Computed values

When NiOBr (Pmmn) is calculated with rVV10, the K0 is 52 GPa.